With DFT (r2SCAN), we obtain for IrFe4Cr (space group F-43m) a modulus of rigidity of 98.4 GPa, an E of 249 GPa, a Poisson's ratio of 0.27, a volumetric mass density of 10.3 g cm⁻³, a B of 177 GPa and an A^U of 0.37.
Calculations on MnIr3 (space group I4/mmm) with DFT (r2SCAN) yield a modulus of rigidity of 168 GPa, an E of 421 GPa, a Poisson's ratio of 0.26, a volumetric mass density of 18.8 g cm⁻³, a B of 289 GPa and an A^U of 0.41.
With r2SCAN+U, we obtain for Tc2ReAlCu3LaO12 (space group P-1) a modulus of rigidity of 104 GPa and an E of 271 GPa.
Calculations on Ho2Fe3Si5 (space group P4/mnc) with DFT (r2SCAN) yield a modulus of rigidity of 108 GPa, an E of 257 GPa, a Poisson's ratio of 0.19, a volumetric mass density of 7.34 g cm⁻³, a B of 137 GPa and an A^U of 0.13.
Calculations on stibioclaudetite (SbAsO3) with r2SCAN+rVV10 yield a modulus of rigidity of 19.0 GPa, an E of 45.2 GPa, a Poisson's ratio of 0.19, a volumetric mass density of 5.12 g cm⁻³, a B of 24.3 GPa and an A^U of 0.39.
With DFT (r2SCAN), we obtain for Ca4Se3 (space group R-3m) a modulus of rigidity of 25 GPa and an E of 61 GPa.
Calculations on RhCo3As4 (space group Pm) with DFT (r2SCAN) yield a modulus of rigidity of 80.7 GPa, an E of 208 GPa, a Poisson's ratio of 0.29, a volumetric mass density of 8.67 g cm⁻³, a B of 160 GPa and an A^U of 0.17.
With DFT (r2SCAN), we obtain for Ti4IrZn (space group P4/mmm) a modulus of rigidity of 79.9 GPa, an E of 204 GPa, a Poisson's ratio of 0.27, a volumetric mass density of 7.92 g cm⁻³, a B of 149 GPa and an A^U of 1.2.
Calculations on AuAgMgBa (space group R3m) with DFT (r2SCAN) yield a modulus of rigidity of 18.4 GPa, an E of 48.0 GPa, a Poisson's ratio of 0.31, a volumetric mass density of 6.99 g cm⁻³, a B of 40.3 GPa and an A^U of 0.25.
With DFT (r2SCAN), we obtain for Au2RhBa6S (space group R3) a modulus of rigidity of 9.1 GPa, an E of 24.3 GPa, a Poisson's ratio of 0.34, a volumetric mass density of 5.45 g cm⁻³, a B of 25.4 GPa and an A^U of 0.12.
With DFT (r2SCAN), we obtain for Be3N2 (space group R-3c) a modulus of rigidity of 145 GPa and an E of 356 GPa.
Calculations on InPd2Hf2 (space group P4/mbm) with DFT (r2SCAN) yield a modulus of rigidity of 58.3 GPa, an E of 154 GPa, a Poisson's ratio of 0.33, a volumetric mass density of 12 g cm⁻³, a B of 147 GPa and an A^U of 0.15.
With r2SCAN+rVV10, we obtain for MoW3Te2Se6 (space group P-6m2) a modulus of rigidity of 36.0 GPa, an E of 86.7 GPa, a Poisson's ratio of 0.20, a volumetric mass density of 8.73 g cm⁻³, a B of 38.0 GPa and an A^U of 3.8.
With DFT (r2SCAN), we obtain for Mg2S2O7 (space group P-1) a modulus of rigidity of 30.5 GPa, an E of 79.9 GPa, a Poisson's ratio of 0.31, a volumetric mass density of 2.64 g cm⁻³, a B of 61.7 GPa and an A^U of 2.6.
Calculations on Ni9Mn2Sb (space group P4/mmm) with DFT (r2SCAN) yield a modulus of rigidity of 90.9 GPa, an E of 234 GPa, a Poisson's ratio of 0.29, a volumetric mass density of 9.01 g cm⁻³, a B of 184 GPa and an A^U of 0.66.
With DFT (r2SCAN), we obtain for Pd5Al3 (space group Pbam) a modulus of rigidity of 54 GPa and an E of 146.4 GPa.
Calculations on AlAg2Li (space group Fm-3m) with DFT (r2SCAN) yield a modulus of rigidity of 36.7 GPa, an E of 95.9 GPa, a Poisson's ratio of 0.31, a volumetric mass density of 6.68 g cm⁻³, a B of 82.3 GPa and an A^U of 2.2.
Calculations on lithium hexafluorozirconate (space group P21/c) with DFT (r2SCAN) yield a modulus of rigidity of 30.2 GPa, an E of 78.8 GPa, a Poisson's ratio of 0.30, a volumetric mass density of 3.83 g cm⁻³, a B of 64.9 GPa and an A^U of 0.36.
With DFT (r2SCAN), we obtain for Sn2IrNiLa (space group P4/nmm) a modulus of rigidity of 53.9 GPa, an E of 140 GPa, a Poisson's ratio of 0.30, a volumetric mass density of 10 g cm⁻³, a B of 118 GPa and an A^U of 0.08.
With DFT (r2SCAN), we obtain for NiY6Se3S2 (space group C2/m) a modulus of rigidity of 48.2 GPa, an E of 119 GPa, a Poisson's ratio of 0.23, a volumetric mass density of 5.37 g cm⁻³, a B of 73.6 GPa and an A^U of 0.40.
With DFT (LDA), we obtain for NbSc4Ge3 (space group I4/mcm) a modulus of rigidity of 55 GPa and an E of 143 GPa.
With DFT (r2SCAN), we obtain for NiEr2As2 (space group P63/mmc) a modulus of rigidity of 55.5 GPa, an E of 142 GPa, a Poisson's ratio of 0.28, a volumetric mass density of 9.05 g cm⁻³, a B of 105 GPa and an A^U of 0.16.
Calculations on PdRuCaSi2 (space group I-4m2) with DFT (r2SCAN) yield a modulus of rigidity of 80.0 GPa, an E of 199 GPa, a Poisson's ratio of 0.24, a volumetric mass density of 5.97 g cm⁻³, a B of 126 GPa and an A^U of 0.22.
Calculations on TaNbW6 (space group P4/mmm) with DFT (r2SCAN) yield a modulus of rigidity of 127 GPa, an E of 332 GPa, a Poisson's ratio of 0.31, a volumetric mass density of 17.5 g cm⁻³, a B of 287 GPa and an A^U of 0.11.